Within r2SCAN, Mg5Ag2Ga2 in C2/m is found to have a shear elastic modulus of 26.1 GPa, an elastic modulus of 67.6 GPa, a Poisson's ratio ν of 0.30, a ρ of 4.55 g/cm^3, a B of 54.5 GPa and a universal anisotropy of 1.1. Within r²SCAN+rVV10, antiperovskite Yb$_3$SnO in Pm$\bar{3}$m, No. 221 is found to have an E$_{form}$ of -1.8 eV atom⁻¹. A native Sc interstitial in ScTaO$_4$ in Pnc2, No. 30 (optimal growth conditions for forming the defect) was studied in r²SCAN with HSE06 band edges (remark: further charges may be stable), where its charge-state +3 formation energy (E$_F$ at the VB maximum) equals -8.96 eV, its charge-state +2 formation energy (E$_F$ at the VB maximum) equals -4.68 eV and its charge-state +1 formation energy (E$_F$ at the VB maximum) equals -0.10 eV. A missing Si atom in Ba$_2$Si$_5$N$_8$ in Pmn2$_1$, No. 31 (Wyckoff position 2a (0, 0.6, 0.47)) was studied in r²SCAN with HSE06 band edges (remark: further charges may be stable), where its (3-/4-) CTL above the VBM equals 2.85 eV and its (3-/4-) CTL below the CBM equals 1.28 eV. MgCu$_2$SnS$_4$ in P$\bar{4}$2m, No. 111 was studied in evGW@r²SCAN, where its theoretical energy band gap equals 0.9 eV. Measurements on MgCu2SnS4 (I-42m) find a band gap of 1.6 eV. Within PBEsol, TaWMoN$_3$ in R3, No. 146 is found to have a cell volume per atom of 10 A^3/atom. Within r²SCAN+U, Rb3Na2UF9 in No. 164 is found to have a distance to the convex hull of 65 meV per atom and a ρ of 4.35 g/cm^3. Within r2SCAN, Sc$_2$Pd$_5$Al in Pbam, No. 55 is found to have a partial DOS of Sc 3d states at E$_F$ per eV and Sc atom of 0.60, a partial DOS of Pd 4d states at E$_F$ per eV and Pd atom of 0.33 and a partial DOS of Al 3p states at E$_F$ per eV and Al atom of 0.66.